GGA-PBEsol gives In₄GaPd (space group P4/mmm, No. 123) a Drude plasma energy (mean over directions) of 6.489 eV, a Drude plasma energy (in the basal plane) of 6.535 eV, a Drude plasma energy (along c) of 6.395 eV, a resistivity times mean free path, ρλ (mean over directions) of 12.47 10⁻¹⁶ Ω m², a resistivity times mean free path, ρλ (in the basal plane) of 12.32 10⁻¹⁶ Ω m² and a resistivity times mean free path, ρλ (along c) of 12.78 10⁻¹⁶ Ω m².

r²SCAN gives MgCa₄La (space group P4/mmm, No. 123) a Drude plasma energy (mean over directions) of 3.089 eV, a Drude plasma energy (in the basal plane) of 3.325 eV, a Drude plasma energy (along c) of 2.551 eV, a resistivity times mean free path, ρλ (mean over directions) of 18.03 10⁻¹⁶ Ω m², a resistivity times mean free path, ρλ (in the basal plane) of 16.84 10⁻¹⁶ Ω m² and a resistivity times mean free path, ρλ (along c) of 20.99 10⁻¹⁶ Ω m².